First-principles data

Task: estimate the HSE06+D3 result for GeSe (R3m).
Answer: net magnetization 0.00 Bohr magnetons per atom

Task: estimate the DFT-r2SCAN result for EuRb3Si2O7 (P63/mmc).
Answer: electron DOS effective mass 3.8 m_e, effective density of states for electrons at room temperature 1.9e+20 cm^-3, energy of the next same-spin conduction band above the lowest conduction band 0.00 eV, separation between the spin-up and spin-down conduction band minima 3.53 eV, effective mass of a hole (m*_h) 11 m_e and density-of-states mass m_d* for holes 9.5 m_e

Q: What does r2SCAN with HSE06 band edges give for F on the O site (F_O) in AlCd2AgO4 (I-42m) (μ_i fixed by the host's decomposition phases)?
A: The defect formation energy of the +1 charge state for E_F at the valence band edge is -0.66 eV and the defect formation energy of the 0 charge state for E_F at the valence band edge is 0.68 eV.

Task: estimate the r2SCAN+rVV10 result for Rb3Sb2I6Cl3 (P-3m1).
Answer: energy above the hull (EAH) 36 meV per atom, E_coh 2.65 eV atom⁻¹, calculated density 4.07 g cm⁻³ and ΔE_f with SOC -1.160 eV atom⁻¹

Q: What does DFT-r2SCAN give for MoU2 (Fmmm)?
A: The E_f is 0.09 eV atom⁻¹.

Task: estimate the r2SCAN+rVV10 result for ThTe3 (P21/m).
Answer: 6d orbital population per Th atom (occupied states) 2.6, 5f orbital population per Th atom (occupied states) 0.6, DOS-weighted average of E − E_VBM over occupied Th 5f states -1.08 eV, 5s orbital population per Te atom (occupied states) 1.8, DOS-weighted average of E − E_VBM over occupied Te 5s states -10.31 eV and 5p orbital population per Te atom (occupied states) 4.2

Task: estimate the DFT-r2SCAN result for Ga4In2As3Sb3 (P3m1) (remark: without LO-TO splitting).
Answer: highest optical phonon frequency at Γ 254 cm^-1

Q: What does optB88-vdW give for Bi3O4Cl (C2/c)?
A: The E_f is -1.42 eV atom⁻¹.

In experiments on Al2CaO4 (P21/c), the refractive index is 1.643 (at 589 nm, single value) and the size of the birefringence is 0.02 (single crystal, at 589 nm).
Task: estimate the DFT-HSE06 result for hexagonal Al2CaO4.
Answer: high-frequency dielectric constant ε_∞ 2.69, refr. index 1.64, birefringence magnitude 0.015, sub-gap reflectivity R 0.059 and high-frequency polarizability α_∞ 7.68 Å³ per formula unit

Task: estimate the DFT-r2SCAN result for the V2TiSr3O9 (01-12) surface (P-3m1).
Answer: electron work function 3.30 eV

Q: What does DFT-r2SCAN give for CeNi (Cmcm) (+1% uniaxial strain along [010], other dimensions held)?
A: The nearest-neighbor distance averaged over all atoms is 2.762 Å, the d_min(Ce–first shell) is 2.796 Å and the first-shell Ce bond distance (max.) is 3.152 Å.

Q: What does HSE06 + SOC give for conduction-band electrons in AlKF4 (P21/m)?
A: The Seebeck coefficient (1e+18 cm⁻³ doping, 300 K) is -420 μV/K, the Seebeck coefficient (1e+19 cm⁻³ doping, 300 K) is -228 μV/K and the Seebeck coefficient (1e+20 cm⁻³ doping, 300 K) is -76 μV/K.

Task: estimate the r2SCAN + SOC result for conduction-band electrons in Sc2Se2S (C2/m) (remark: The undoped crystal's own electrons and holes change the coefficient by 10 μV/K or more up to 10¹⁸ per cm³ at 900 K, and the second set's often at heavier doping and lower temperature too. Those values hang on the gap, and on giving electrons and holes the same relaxation time. r2SCAN usually makes a gap too narrow. HSE06 gives these bands a gap of 1.41 eV).
Answer: Seebeck coefficient (1e+18 cm⁻³ doping, 600 K) -614 μV/K, Seebeck coefficient (1e+19 cm⁻³ doping, 600 K) -416 μV/K, Seebeck coefficient (1e+20 cm⁻³ doping, 600 K) -225 μV/K and Seebeck coefficient (1e+21 cm⁻³ doping, 600 K) -69 μV/K

Task: estimate the DFT-r2SCAN result for Y2Cu4InGa3 (P-4m2).
Answer: ε″ (interband, 0.5 eV) 61, ε″ (interband, 0.75 eV) 35, ε″ (interband, 1 eV) 27, ε″ (interband, 1.25 eV) 19, ε″ (interband, 1.5 eV) 19 and ε″ (interband, 2 eV) 7.6

Task: estimate the HSE06 + SOC result for BiYSe3 (P21/m).
Answer: thermopower S (undoped, best-conducting direction, 600 K) 183 μV/K, thermopower S (undoped, best-conducting direction, 900 K) 96 μV/K, intrinsic S at T = 600 K along the principal axis with the second-largest σ -485 μV/K, intrinsic S at T = 900 K along the principal axis with the second-largest σ -340 μV/K, Seebeck coefficient S of the undoped material at 600 K along the principal axis of lowest conductivity 301 μV/K and Seebeck coefficient S of the undoped material at 900 K along the principal axis of lowest conductivity 326 μV/K

Q: What does DFT-r2SCAN give for Nb2CS MAX phase (P63/mmc)?
A: The mean Bader atomic volume of niobium is 12.2 Å^3, the mean Bader atomic volume of carbon is 11.6 Å^3 and the mean Bader atomic volume of sulfur is 19.2 Å^3.

Q: What does DFT-r2SCAN give for CuLaP2 (P4/nmm)?
A: The V_zz at the La nucleus is -2.23 ×10²¹ V/m², the (V_xx − V_yy)/V_zz at the La site is 0.00, the magnitude of C_Q(La) is 11.1 MHz, the position of the highest-frequency peak in the lanthanum NQR spectrum is 2.38 MHz, the V_zz at the Cu nucleus is 0.87 ×10²¹ V/m² and the (V_xx − V_yy)/V_zz at the Cu site is 0.00.

Q: What does r2SCAN+SOC give for the (10-11) surface of Li6UO6 (R-3m) (5.2 Å film)?
A: The surface ionisation energy is 4.67 eV.

Q: What does DFT-r2SCAN give for ZnPd7 (Fm-3m)?
A: The ε″ (interband, 3 eV) is 9.7 and the ε″ (interband, 5 eV) is 5.4.

Task: estimate the DFT-r2SCAN result for Ag2MgSiS4 (I-42m) (at 300 K).
Answer: median free path of the heat carriers 4.1 nm, median heat-carrier speed 1.9 km s⁻¹ and τ_median of heat-conducting phonons 2.7 ps

Q: What does DFT-r2SCAN give for Au6CaBa12 (Im-3)?
A: The spin contribution to the total magnetic moment with SOC is 0.63 μB per formula unit.

Task: estimate the DFT-r2SCAN result for CuNiFe (Imm2).
Answer: g(E_F) 0.48 per eV per atom

Q: What does revTPSS give for LaGeO2Br (I4mm)?
A: The calculated energy gap is 2.01 eV.

Task: estimate the r2SCAN+rVV10 result for a film of YPd3(111) on monoclinic MoO2(010).
Answer: ideal work of separation 2.04 J m-2, minimum interfacial distance 2.21 Å and work function of YPd3 minus that of MoO2 -2.01 eV

Task: estimate the r2SCAN+U result for Ni3Zn3Cd2Mg13O21 (Cm).
Answer: E_f -2.39 eV atom⁻¹

Task: estimate the r2SCAN+rVV10 result for a neutral Sn-site vacancy (V_Sn) in Sn3Ag2Sr3 (Cmcm) (Sn-rich conditions).
Answer: E_f 1.64 eV

Task: estimate the DFT-r2SCAN result for Fe4TmB (P6/mmm).
Answer: plasma frequency 3.41 eV, RMS Fermi velocity 3.97 ×10⁵ m/s, ρ_0λ product 19.1 ×10⁻¹⁶ Ω m², minimum plasma energy ħω_p 2.78 eV, ω_p,max 4.42 eV and ρλ along the most favorable axis 14.1 ×10⁻¹⁶ Ω m²

Task: estimate the DFT-r2SCAN result for MoVP2 (P-3m1).
Answer: average Bader charge of V 1.17 e, average Bader charge of Mo 0.86 e and average Bader charge of P -1.02 e

Q: What does r2SCAN with independent particles and HSE06's gap give for Zr3Ba4TeO12 (Im-3m)?
A: The Abbe's number is 17.2, the polarization anisotropy of the absorption onset is 0.00 eV, the independent-particle electronic dielectric constant is 4.69, the maximum theoretical power conversion efficiency (PCE) of a solar absorber layer 500 nm thick is 2.3 % and the optical absorption coefficient α at 589 nm is 0.00 per μm.

Task: estimate the HSE06 + SOC result for rhombohedral Bi2Se3 (R-3m).
Answer: intrinsic S at room temperature -88 μV/K and intrinsic S at 600 K -70 μV/K

Task: estimate the DFT-r2SCAN result for Sc3RhPd2Ga3 (P-62m).
Answer: closest Rh–Ga contact distance 2.60 Å, closest Pd–Ga contact distance 2.67 Å and closest Sc–Pd contact distance 2.80 Å

Task: estimate the r2SCAN+rVV10 with HSE06 band edges result for N on the S site (N_S) in Ge3SeS2 (P21/m) (Wyck. 2e, frac. coords [0.95, 0.25, 0.61]).
Answer: charge-state transition level (0/-) referenced to the VBM 0.02 eV and charge-state transition level (0/-) under the CBM 0.88 eV